## C12H9BrN2O2S in P-1, no. 2
r2SCAN+rVV10 results
effective electron mass at 2° to the c direction: 1.6 m₀
effective electron mass at 13° to the [110] direction: 16 m₀